Computed values

ordered Hf2.5Zr2.5Sb3 [Amm2]
functional: r²SCAN
energy above the ground-state hull: 49 meV atom⁻¹
E_coh: 5.36 eV per atom
D(EF): 0.70 per eV per atom
bare Sommerfeld coefficient: 13.28 mJ/(mol K²)
density: 9.75 g cm⁻³
E_form (SOC): -0.645 eV per atom

HfIn2 [Cmcm]
functional: r²SCAN
energy above the ground-state hull: 75 meV atom⁻¹
E_coh: 3.90 eV per atom
D(EF): 0.58 per eV per atom
bare Sommerfeld coefficient: 4.08 mJ/(mol K²)
density: 10.18 g cm⁻³
E_form (SOC): -0.182 eV per atom

YNi2Zn9 [I41/amd]
functional: r²SCAN
energy above the ground-state hull: 25 meV atom⁻¹
E_coh: 2.51 eV per atom
D(EF): 0.56 per eV per atom
bare Sommerfeld coefficient: 15.8 mJ/(mol K²)
density: 7.61 g cm⁻³

ZrNb5C4 [C2/m]
functional: r²SCAN
energy above the ground-state hull: 86 meV atom⁻¹
E_coh: 7.46 eV per atom
D(EF): 0.40 per eV per atom
bare Sommerfeld coefficient: 9.4 mJ/(mol K²)
density: 7.43 g cm⁻³

FePt12Zn3 [P4/mmm]
functional: r²SCAN
energy above the ground-state hull: 0.0 meV atom⁻¹
E_coh: 5.18 eV per atom
D(EF): 0.78 per eV per atom
bare Sommerfeld coefficient: 29.6 mJ/(mol K²)
density: 18.25 g cm⁻³
E_form (SOC): -0.330 eV per atom

YSc2Cu9 [R-3m]
functional: r²SCAN
energy above the ground-state hull: 10 meV atom⁻¹
E_coh: 4.15 eV per atom
D(EF): 0.64 per eV per atom
bare Sommerfeld coefficient: 18.0 mJ/(mol K²)
density: 7.12 g cm⁻³

Tl8Bi [I4/mmm]
functional: r²SCAN
energy above the ground-state hull: 10 meV atom⁻¹
E_coh: 2.11 eV per atom
D(EF): 0.44 per eV per atom
bare Sommerfeld coefficient: 9.36 mJ/(mol K²)
density: 11.13 g cm⁻³
E_form (SOC): -0.017 eV per atom

Ca2Pt4Zn5 [Fmmm]
functional: r²SCAN
energy above the ground-state hull: 74 meV atom⁻¹
E_coh: 3.80 eV per atom
D(EF): 0.23 per eV per atom
bare Sommerfeld coefficient: 5.9 mJ/(mol K²)
density: 9.77 g cm⁻³
E_form (SOC): -0.663 eV per atom

SrCu2AlSe4 [I-42m]
functional: r²SCAN
energy above the ground-state hull: 69 meV atom⁻¹
E_coh: 3.87 eV per atom
D(EF): 0.45 per eV per atom
bare Sommerfeld coefficient: 8.48 mJ/(mol K²)
density: 5.09 g cm⁻³

SmNiSb2 [P4/nmm]
functional: r²SCAN
remark: 4f levels left out
energy above the ground-state hull: 48 meV atom⁻¹
D(EF): 0.57 per eV per atom
bare Sommerfeld coefficient: 5.32 mJ/(mol K²)
density: 8.18 g cm⁻³
E_form (SOC): -0.796 eV per atom

Zr3Ti2Pt3 [P63/mcm]
functional: r²SCAN
energy above the ground-state hull: 0.0 meV atom⁻¹
E_coh: 6.40 eV per atom
D(EF): 0.70 per eV per atom
bare Sommerfeld coefficient: 13.12 mJ/(mol K²)
density: 10.76 g cm⁻³
E_form (SOC): -0.977 eV per atom

WNi5Rh6 [C2/m]
functional: r²SCAN
energy above the ground-state hull: 79 meV atom⁻¹
E_coh: 5.35 eV per atom
D(EF): 1.08 per eV per atom
bare Sommerfeld coefficient: 30.5 mJ/(mol K²)
density: 11.88 g cm⁻³
E_form (SOC): -0.023 eV per atom

ordered Hf1.5Ti0.5Cu [P4mm]
functional: r²SCAN
energy above the ground-state hull: 13 meV atom⁻¹
E_coh: 5.39 eV per atom
D(EF): 0.49 per eV per atom
bare Sommerfeld coefficient: 3.45 mJ/(mol K²)
density: 11.12 g cm⁻³
E_form (SOC): -0.134 eV per atom

HfNi4Si2 [P42/mnm]
functional: r²SCAN
energy above the ground-state hull: 73 meV atom⁻¹
E_coh: 5.54 eV per atom
D(EF): 0.63 per eV per atom
bare Sommerfeld coefficient: 10.43 mJ/(mol K²)
density: 9.03 g cm⁻³
E_form (SOC): -0.640 eV per atom

Ti4TaMo [C2/m]
functional: r²SCAN
energy above the ground-state hull: 46 meV atom⁻¹
E_coh: 5.41 eV per atom
D(EF): 1.19 per eV per atom
bare Sommerfeld coefficient: 16.80 mJ/(mol K²)
density: 7.69 g cm⁻³
E_form (SOC): -0.022 eV per atom

HfPdPt [P-3m1]
functional: r²SCAN
energy above the ground-state hull: 69 meV atom⁻¹
E_coh: 6.37 eV per atom
D(EF): 0.51 per eV per atom
bare Sommerfeld coefficient: 3.63 mJ/(mol K²)
density: 15.59 g cm⁻³
E_form (SOC): -0.978 eV per atom

PrRu2P2 [I4/mmm]
functional: r²SCAN
energy above the ground-state hull: 0.0 meV atom⁻¹
D(EF): 0.39 per eV per atom
bare Sommerfeld coefficient: 4.55 mJ/(mol K²)
density: 7.79 g cm⁻³

Ti8ON7 [Fm-3m]
functional: r²SCAN
energy above the ground-state hull: 2 meV atom⁻¹
E_coh: 6.66 eV per atom
D(EF): 0.39 per eV per atom
bare Sommerfeld coefficient: 14.7 mJ/(mol K²)
density: 5.41 g cm⁻³

HfZnSi [Pnma]
functional: r²SCAN
energy above the ground-state hull: 67 meV atom⁻¹
E_coh: 4.67 eV per atom
D(EF): 0.15 per eV per atom
bare Sommerfeld coefficient: 1.05 mJ/(mol K²)
density: 9.50 g cm⁻³
E_form (SOC): -0.506 eV per atom

La12Ni6P [Im-3]
functional: r²SCAN
energy above the ground-state hull: 82 meV atom⁻¹
E_coh: 4.43 eV per atom
D(EF): 1.14 per eV per atom
bare Sommerfeld coefficient: 51.1 mJ/(mol K²)
density: 6.57 g cm⁻³

Y2MgAl2 [Cmmm]
functional: r²SCAN
energy above the ground-state hull: 19 meV atom⁻¹
E_coh: 3.82 eV per atom
D(EF): 0.70 per eV per atom
bare Sommerfeld coefficient: 8.25 mJ/(mol K²)
density: 3.54 g cm⁻³

ScPd2Ge [Cmcm]
functional: r²SCAN
energy above the ground-state hull: 28 meV atom⁻¹
E_coh: 4.88 eV per atom
D(EF): 0.39 per eV per atom
bare Sommerfeld coefficient: 3.68 mJ/(mol K²)
density: 8.28 g cm⁻³

PtAuZn4 [C2/m]
functional: r²SCAN
energy above the ground-state hull: 55 meV atom⁻¹
E_coh: 2.81 eV per atom
D(EF): 0.29 per eV per atom
bare Sommerfeld coefficient: 4.08 mJ/(mol K²)
density: 12.38 g cm⁻³
E_form (SOC): -0.311 eV per atom

Nb5Ru6Ge [Immm]
functional: r²SCAN
energy above the ground-state hull: 24 meV atom⁻¹
E_coh: 6.48 eV per atom
D(EF): 0.76 per eV per atom
bare Sommerfeld coefficient: 21.5 mJ/(mol K²)
density: 10.3 g cm⁻³